Computed values

At the PET-OMat-S+D3(BJ) (machine-learned potential) level, Cl (I-43m) shows a cell volume V of 732.2 Å³, a number of atoms in the cell of 16 and a volume per atom of 45.76 Å³.

At the vdW-DF3-opt1 level, Sr3Mg2Cu2As4 (P-3m1) shows a conventional cell volume of 252.3 Å³, a number of atoms in the cell of 11 and a volume per atom of 22.94 Å³.

According to r2SCAN, ScInF6 (Imma) has a cell volume V of 666.2 Å³ and a number of formula units Z of 4.

At the LDA level, Mg8S7Se (P3m1) shows a conventional cell volume of 355.9 Å³ and a number of formula units Z of 1.

At the rev-vdW-DF2 level, Sb2Te2S (R-3m) shows a cell volume V (hexagonal axes) of 447.6 Å³, a number of atoms in the cell of 15 and a volume per atom of 29.84 Å³.

According to PBEsol, SnPbGe4 (Imm2) has a volume of the unit cell (12 atoms) of 328.7 Å³ and a volume per atom of 27.39 Å³.

At the r2SCAN level, Sr6SnO8 (Fm-3m) shows a unit cell volume of 1041 Å³ and a number of formula units Z of 4.

At the r2SCAN level, Y3Be2Si4 (P-62m) shows a unit-cell volume (9 atoms) of 160.2 Å³.

At the r2SCAN level, Ti12O23 (C2/m) shows a conventional cell volume of 791.7 Å³, a number of formula units Z of 2 and a volume per atom of 11.31 Å³.

At the r2SCAN+D3(BJ) level, TiNbSe2Te2 (C2/m) shows a conventional cell volume of 594.9 Å³ and a number of atoms in the cell of 24.

At the r2SCAN level, Ca2Co2Si2C (C2/m) shows a cell volume of 218.5 Å³ and a number of formula units Z of 2.

According to r2SCAN+rVV10, K2SeAt6 (P4/mnc) has a unit cell volume of 745.7 Å³ and a number of atoms in the cell of 18.